Simulation summary

At the r²SCAN level, Zr6ZnTe2 (P-62m) shows an interband ε2 (3 eV) of 15 and an interband ε2 (5 eV) of 8.5.
According to r²SCAN, LaVMn2 (P4/nmm) has a density of 6.41 g/cm³, an energy above competing phases of 160 meV/atom, a cohesive energy of 3.73 eV/atom and a states at Fermi level of 0.92 per eV per atom.
At the r²SCAN level, a neutral O vacancy (V_O) in NaScHfO4 (#26) (O-rich limit) shows a formation energy of 6.94 eV.
According to r2SCAN+SOC, free holes in NdZnAsO (#129) (remark: The undoped crystal's own electrons and holes change the coefficient by 10 μV/K or more up to 10¹⁸ per cm³ at 900 K, and the second set's often at heavier doping and lower temperature too. Those values hang on the gap, and on giving electrons and holes the same relaxation time. r2SCAN usually makes a gap too narrow. In the DFT code and without spin-orbit coupling, HSE06 gives these bands a gap of 1.61 eV) has a Seebeck coefficient at 300 K (doping 1e+18 per cm³) of 470 μV/K, a Seebeck coefficient at 300 K (doping 1e+19 per cm³) of 284 μV/K, a Seebeck coefficient at 300 K (doping 1e+20 per cm³) of 148 μV/K and a Seebeck coefficient at 300 K (doping 1e+21 per cm³) of 47 μV/K.
At the r²SCAN level, Pd8Au3 (#12) shows a states at the Fermi level of 1.19 per eV per atom.
At the r²SCAN level, SrNi2Sn (#166) shows a permittivity at 633 nm (ε1) of 1.1 and a permittivity at 633 nm (ε2) of 9.7.
At the HSE06 level, a Ba2Mg6Sn3(10-10) slab (#189) (film thickness 15.1 Å) shows a work function of 2.99 eV.
At the r²SCAN level, K2ZrW3O12 (#166) shows an energy above hull of 42 meV/atom, a cohesive energy of 6.20 eV/atom, a density of 5.36 g/cm³ and a formation energy with spin-orbit coupling of -2.555 eV/atom.